Computed values

## rhombohedral bismuth scandium oxide (space group R3c), Sn atom occupying a Bi lattice site
r2SCAN with HSE06 band edges results
trap level E_t − E_v (1+/1−): 2.49 eV
trap depth E_c − E_t (1+/1−): 1.80 eV

## olivine-type Mg2Se4Si, Eu atom occupying a Mg lattice site, Wyckoff site 4c, atomic coordinates 0.23, 0.25, 0.49
HSE06 hybrid DFT results
trap level E_t − E_v (1+/0): 0.52 eV
trap depth E_c − E_t (1+/0): 2.54 eV